Ag2 S2 Sn1 Te1 (Cmc2_1) / HSE06 with spin–orbit coupling / undoped electrical conductivity over relaxation time at 600 K: 0.00013 ×10¹⁸ per Ω m s / undoped electrical conductivity over relaxation time at 900 K: 0.0076 ×10¹⁸ per Ω m s
Ag1 Cu4 Ge3 La2 (P-4m2) / r2SCAN / NN Cu–Ge separation: 2.39 Å / NN Cu–Ag separation: 2.52 Å / NN La–Cu separation: 3.21 Å
Bi3SbGeTe7 (P-3m1), disordered solid solution / r²SCAN+rVV10 / ΔH_mix: 0.4 meV/atom / interaction parameter Ω: 0.006 eV per shared site / crystal density: 7.16 g/cc / volume expansion relative to Vegard's rule: 0.2 %
Zr2MoB2 (P4/mbm) / r2SCAN / worst-axis ρ0λ: 16.0 ×10⁻¹⁶ Ω m²
Mg2 N2 Zr1 (P-3m1) / HSE06 / lowest optical phonon frequency at Γ (imaginary shown as negative): 167.3 cm-1
TiIrCuAl (F-43m) / r2SCAN / modulus of rigidity: 63.8 GPa / tensile modulus: 173 GPa / Poisson's ratio ν: 0.35 / crystal density: 9.86 g/cc / bulk modulus −V(∂P/∂V): 196 GPa / universal anisotropy: 2.4
UAl (Pmma) / r2SCAN / magnitude of the U spin magnetic moment with spin-orbit coupling: 0.69 μB
trigonal Si3N4(10-10) on a ZnAs(010) substrate / r²SCAN+rVV10 / interface separation energy: 2.41 J/m^2 / shortest interatomic distance across the interface: 1.93 Å / interface dipole: -0.31 eV
Ag1 I4 Pu1 (P2/m) / r²SCAN+rVV10 / exfoliation energy (E_exf): 12.6 meV/Å² / exfoliation energy per atom: 69 meV/atom / monolayer IP: 5.97 eV / electron affinity of an isolated layer: 5.04 eV
Ga3 Pd1 Pt2 Sc3 (P-62m) / r2SCAN / CIE L*: 80 / a*: -3 / CIE b*: 8 / C*: 9
S2 Se4 Si1 Sn2 (P3m1), under 1 GPa / rVV10 / lowest optical phonon frequency at Γ (imaginary shown as negative): 23.37 cm-1
CuAu-I-type PtMn, +1.6% strain along the [001] axis, no transverse cell relaxation / LDA (VWN) (remark: doubtful: the run may have ended in a false, metastable or unconverged electronic or spin state) / DOS within ~0.4 eV of EF: 0.622 states/eV per atom / maximum atom-resolved spin moment: 3.593 μB [lab value: unstrained PtMn (P4/mmm): ordered moment = 4.3 μB (for Mn, atomically ordered)]